{"compound": "KAlSiS4", "space_group": "I-4", "method": "r2SCAN+rVV10", "unit-cell volume (Z = 2) [Å³]": 356.9}
{"compound": "Ni2SeTe", "space_group": "R3m", "method": "PBE+D3(BJ)", "unit-cell volume (hexagonal axes) [Å³]": 223.6, "number of formula units Z": 3, "volume per atom [Å³]": 18.63}
{"compound": "TlAsS2", "space_group": "P21/c", "method": "rev-vdW-DF2", "unit-cell volume [Å³]": 836.5, "number of formula units Z": 8, "volume per atom [Å³]": 26.14}
{"compound": "As4 Ba3 Cu6 Mg6 P8 Sr6", "space_group": "C2/m, monoclinic", "method": "HSE06", "unit-cell volume [Å³]": 1527, "number of atoms in the cell": 66, "volume per atom [Å³]": 23.14}
{"compound": "Y(CO3)(OH)", "space_group": "Fdd2, orthorhombic", "method": "r2SCAN", "unit-cell volume (Z = 16) [Å³]": 1161}
{"compound": "Cu1 O2 Rb5 Te1", "space_group": "P4/mmm, tetragonal", "method": "HSE06", "unit-cell volume (9 atoms) [Å³]": 298.2, "volume per atom [Å³]": 33.14}
{"compound": "At2 Cl1 La1", "space_group": "R3m, rhombohedral", "method": "rev-vdW-DF2", "unit-cell volume (hexagonal axes, Z = 3) [Å³]": 468.8}
{"compound": "Ba2Au3", "space_group": "Cmcm", "method": "PBEsol", "unit-cell volume (20 atoms) [Å³]": 586.0}
{"compound": "tenorite (copper(II) oxide)", "method": "BLYP", "unit-cell volume [Å³]": 93.12, "number of formula units Z": 4}
{"compound": "Si1 Sn1", "space_group": "Cm, monoclinic", "method": "PET-OMAD-S (machine-learned potential)", "unit-cell volume (16 atoms) [Å³]": 425.9, "volume per atom [Å³]": 26.62}
{"compound": "titanium vanadium hydride (TiVH4)", "space_group": "R-3m, rhombohedral", "method": "PBEsol", "unit-cell volume (hexagonal axes) [Å³]": 116.8, "number of atoms in the cell": 18}
{"compound": "Ta2CrTiMn2", "space_group": "C2/m", "method": "r2SCAN", "remark": "doubtful", "unit-cell volume (12 atoms) [Å³]": 176.2}
{"compound": "zinc rhenium sulfide (ZnReS4)", "space_group": "P2/m, monoclinic", "method": "PBEsol", "unit-cell volume (6 atoms) [Å³]": 99.27}
{"compound": "platinum nickel silicide (PtNiSi2)", "space_group": "Pmc21, orthorhombic", "method": "PBEsol", "unit-cell volume (8 atoms) [Å³]": 106.6}
{"compound": "Ga2HfTaN5", "space_group": "Pna21", "method": "r2SCAN", "unit-cell volume [Å³]": 415.1, "number of formula units Z": 4}
{"compound": "B7N5P2", "space_group": "I-4m2", "method": "PET-OMat-S+D3(BJ) (machine-learned potential)", "unit-cell volume [Å³]": 203.2, "number of formula units Z": 2}
{"compound": "Ge1 Mn3 O6", "space_group": "R3, rhombohedral", "method": "r2SCAN", "unit-cell volume (hexagonal axes, 30 atoms) [Å³]": 306.6}
{"compound": "manganese copper sulfide (Mn4CuS8)", "space_group": "F-43m, cubic", "method": "PET-OMat-S (machine-learned potential)", "remark": "not the ground state", "unit-cell volume (Z = 4) [Å³]": 904.7}
{"compound": "iridium lead germanide (Ir2PbGe)", "space_group": "P-6m2, hexagonal", "method": "r2SCAN", "unit-cell volume (4 atoms) [Å³]": 74.52, "volume per atom [Å³]": 18.63}
{"compound": "B8 barium monoxide", "method": "rigid-ion Morse (force field)", "unit-cell volume [Å³]": 83.57, "number of formula units Z": 2}
{"compound": "Cu3Au-type Mn3Ge", "method": "r2SCAN", "unit-cell volume (4 atoms) [Å³]": 55.44}
{"compound": "I1 In3 P2 S1", "space_group": "Pmn21, orthorhombic", "method": "r2SCAN+rVV10", "unit-cell volume (Z = 2) [Å³]": 404.5}
{"compound": "intermetallic Ag3HfRh8", "space_group": "P3m1, trigonal", "method": "PET-MAD-S 1.6 (machine-learned potential)", "unit-cell volume (12 atoms) [Å³]": 190.0}
{"compound": "Ag1 F16 In2 Rb1 Zr2", "space_group": "P-1, triclinic", "method": "HSE06", "unit-cell volume [Å³]": 296.6, "number of formula units Z": 1, "volume per atom [Å³]": 13.48}
{"compound": "Cm3O", "space_group": "P6322, hexagonal", "method": "r2SCAN", "unit-cell volume (8 atoms) [Å³]": 192.6}
{"compound": "Be3 Mn4 O12 Si3 Te1", "space_group": "P-43n, cubic", "method": "r2SCAN+U", "unit-cell volume (46 atoms) [Å³]": 599.8}
{"compound": "titanium tin nitride (Ti3SnN2)", "space_group": "P63/mmc, hexagonal", "method": "PET-MAD-S 1.6 (machine-learned potential)", "unit-cell volume [Å³]": 151.7, "number of atoms in the cell": 12}
{"compound": "intermetallic ScCo2In", "space_group": "Fm-3m, cubic", "method": "PBEsol", "unit-cell volume (Z = 4) [Å³]": 228.5}
{"compound": "Ba1 Cl2 H1", "space_group": "P2/m, monoclinic", "method": "PET-OMat-S (machine-learned potential)", "unit-cell volume (8 atoms) [Å³]": 206.6}
{"compound": "Bi3SbS6", "space_group": "Pc", "method": "r2SCAN+rVV10", "unit-cell volume [Å³]": 499.4, "number of formula units Z": 2, "volume per atom [Å³]": 24.97}
{"compound": "Al5 C3 N1", "space_group": "P63mc, hexagonal", "method": "LDA", "unit-cell volume (18 atoms) [Å³]": 199.6}
{"compound": "C18H16FNO", "space_group": "P21, monoclinic", "method": "r2SCAN+rVV10", "unit-cell volume (74 atoms) [Å³]": 667.5}